First-principles data

r2SCAN run on Hf₄CoAg (P4/mmm, tetragonal) finished: elastic stiffness constant C11 = 230 GPa, elastic stiffness constant C12 = 56.1 GPa, elastic stiffness constant C13 = 98.6 GPa, elastic stiffness constant C33 = 160 GPa, elastic stiffness constant C44 = 77.2 GPa, elastic stiffness constant C66 = 56.6 GPa
r2SCAN+rVV10 run on a-Si₀.₇₇Mg₀.₂₃O₀.₄₂N₀.₉ (remark: a learned potential made the glass) finished: average Born effective charge of Mg = 2.11 e, average Born effective charge of N = -2.32 e, average Born effective charge of O = -1.99 e, average Born effective charge of Si = 3.18 e